Computed values

At the WC level, tetragonal Ag6CaPb2 in No. 123 shows a cell volume V of 197.0 Å³ and a number of atoms in the cell of 9.
At the GFN1-xTB (tight binding) level, InGaAlP3 in Imm2 shows a unit cell volume (Z = 2) of 277.7 Å³.